Formula & Symmetry & Theory & Result \\
\hline
triclinic Li$_{11}$ScZr$_4$Nb$_4$Te$_8$O$_{48}$ & P1, #1 & r2SCANh & bandgap calculated with spin–orbit coupling (SOC) 2.50 eV; density ρ 5.15 g/cc; formation energy ΔE$_{cp}$ relative to the most competing phases 44 meV/atom \\
IrPdPt3 & P-1 & r2SCAN & bandgap calculated with spin–orbit coupling (SOC) 0.00 eV \\
rhombohedral Ti$_3$Nb$_3$Au$_2$ & R32, #155 & r2SCAN & bandgap calculated with spin–orbit coupling (SOC) 0.00 eV \\
rhombohedral Ba$_2$Pd$_6$SnAs & R$\bar{3}$m, #166 & r2SCAN & bandgap calculated with spin–orbit coupling (SOC) 0.00 eV \\